Computed values

Ga₃AsPN (P2₁) was studied in DFT-PBEsol, where its conventional cell volume equals 208.0 Å³ and its number of atoms in the cell equals 12.
Within r2SCAN+D3(BJ)-ATM, RbCaCO₃F (P6̄m2) is found to have a unit cell volume (7 atoms) of 103.6 Å³.
Within r2SCAN+rVV10, Cd(NO₃)Cl (Pna2₁) is found to have a unit cell volume (Z = 4) of 380.4 Å³.
Within MACE-MPA-0 (machine-learned potential), TiAuB (P3̄m1) is found to have a volume of the conventional unit cell of 81.74 Å³ and a number of formula units Z of 2.
Within PET-MAD-S 1.6+D3(BJ) (machine-learned potential), CdZn₃S₃Se (P3m1) is found to have a volume of the conventional unit cell of 170.9 Å³ and a number of formula units Z of 1.
Zr₂FePtAs₂ (I4̄2d) was studied in DFT (r2SCAN), where its unit cell volume (Z = 4) equals 432.9 Å³ and its volume per atom equals 18.04 Å³.
Within PET-MAD-S 1.6 (machine-learned potential), Sn5Ge2Si3 (R3m) is found to have a volume of the conventional unit cell (hexagonal axes) of 839.1 Å³ and a number of atoms in the cell of 30.
Within DFT-PBEsol, K₅SnAs₃ (P2₁/c) is found to have a cell volume (36 atoms) of 1153 Å³.
Within r2SCAN+rVV10, zinc bromide (P3₁21) is found to have a unit cell volume of 258.5 Å³ and a number of formula units Z of 3.
Within HSEsol, Ni3Ti-type TiPd₃ is found to have a conventional cell volume of 228.2 Å³ and a number of formula units Z of 4.
NaCl-type indium phosphide was studied in DFT (r2SCAN), where its volume of the conventional unit cell equals 165.9 Å³, its number of formula units Z equals 4 and its volume per atom equals 20.74 Å³.
Within DFT-PBEsol, YPt (P6₃/mmc) is found to have a unit cell volume of 91.46 Å³ and a number of formula units Z of 2.
Within DFT-PBEsol, Ti₂Fe₄SnC (P4/mmm) is found to have a cell volume of 91.52 Å³, a number of formula units Z of 1 and a volume per atom of 11.44 Å³.
Within hybrid DFT (HSE06), CsRb₂Au₃Sb₂ (R3̄m) is found to have a unit cell volume (hexagonal axes) of 849.6 Å³ and a number of formula units Z of 3.
Within DFT (r2SCAN), BaTh₂NpN₅ (Immm) is found to have a cell volume of 316.4 Å³ and a number of atoms in the cell of 18.
D022 niobium trialuminide was studied in revPBE+D3, where its unit cell volume equals 121.0 Å³ and its number of atoms in the cell equals 8.